r²SCAN predicts that C2HfN4 [Pbcn] (300 K) has an isochoric heat capacity of 1.65 MJ/(m³ K).

r²SCAN predicts that Ba3Ta6Si4O26 [P-62m] (at 300 K) has an isochoric heat capacity of 2.14 MJ/(m³ K) and a cubic forces at classical thermal displacements percent of harmonic of 14.

r2SCAN+rVV10 predicts that AlH4KO14P4 [P-1] (300 K) has an isochoric heat capacity of 2.10 MJ/(m³ K).

r2SCAN+rVV10 predicts that BFSe [R3m] (600 K) has an isochoric heat capacity of 2.35 MJ/(m³ K).